Calculated properties

SG4 predicts that Cd3Hg5S6Se2 (No. 156) has a volume of the conventional unit cell of 417.2 Å³ and a number of atoms in the cell of 16. r²SCAN+U predicts that LiFeF4 (No. 71) has a volume of the conventional unit cell of 152.6 Å³ and a number of atoms in the cell of 12. PBEsol predicts that YGaN2 (No. 164) has a volume of the conventional unit cell of 142.6 Å³ and a number of formula units Z of 3. r2SCAN gives TaPt (No. 51) a volume of the conventional unit cell (4 atoms) of 64.76 Å³. r2SCAN gives Al35SiAs36 (No. 164) a volume of the conventional unit cell of 1300 Å³, a number of atoms in the cell of 72 and a volume per atom of 18.06 Å³. r2SCAN predicts that Ba3Pd20O40 (Cm) has a volume of the conventional unit cell (Z = 2) of 1562 Å³. r2SCAN predicts that TiSn2O4 (No. 135) has a volume of the conventional unit cell (Z = 4) of 432.0 Å³. HSE06 gives cubic calcium metasilicate perovskite (No. 221) a volume of the conventional unit cell of 45.49 Å³ and a number of atoms in the cell of 5. r2SCAN predicts that W3Mo3Co7 (R3m) (remark: doubtful) has a volume of the conventional unit cell (hexagonal axes) of 500.0 Å³ and a number of atoms in the cell of 39. SevenNet-0 (machine-learned potential) gives SrLi2 (No. 191) a volume of the conventional unit cell (3 atoms) of 101.7 Å³. r2SCAN predicts that Fe3CoGa (No. 8) has a volume of the conventional unit cell (Z = 4) of 239.2 Å³. PBEsol gives CoCu (No. 166) a volume of the conventional unit cell (hexagonal axes, 6 atoms) of 65.09 Å³.